Computed values

| Crystal | Space group | System | Theory | Calculated band gap Eg [eV] | observed |
|---|---|---|---|---|---|
| pyrite-type platinum diantimonide | Pa-3 | - | HSE06 | 0.07 | band gap 0.11 eV (pyrite, little temperature dependence up to room temperature) |
| W₃S₂Se₂Te₂ | P3m1 | biaxial ε∥ = -1%, (0001) plane | HSE06+D3(BJ) | 0.30 | - |
| V4N3 | I4/mmm | - | r2SCAN | 0.00 | - |
| Al2S3 | Imm2 | - | DD-RSH-CAM | 3.81 | Al2S3 (wurtzite): band gap 4.1 eV (298 K) |
| Pd₄Pt₂Ge₃ | Amm2 | - | LDA (VWN) | 0.00 | - |
| Rb₆I₂BrCl₃ | C2/m | - | HSE06 | 4.93 | - |
| Ba₂IrO₃ | Immm | - | r2SCAN | 0.00 | - |
| Y₂V₃Ge₄ | P2₁/c | - | r2SCAN | 0.00 | - |